DFT-r2SCAN gives Sr2Al2GeO7 [P2_1] an elastic stiffness constant C44 of 67.4 GPa, an elastic stiffness constant C55 of 43.5 GPa, an elastic stiffness constant C66 of 41.2 GPa, an elastic stiffness constant C15 of 0.6 GPa, an elastic stiffness constant C25 of -0.6 GPa and an elastic stiffness constant C35 of -0.7 GPa. DFT-r2SCAN gives tetralithium silicate (Li4SiO4) [Cmcm] an elastic stiffness constant C11 of 186 GPa, an elastic stiffness constant C12 of 50.3 GPa, an elastic stiffness constant C13 of 59.6 GPa, an elastic stiffness constant C22 of 177 GPa, an elastic stiffness constant C23 of 57.4 GPa and an elastic stiffness constant C33 of 185 GPa.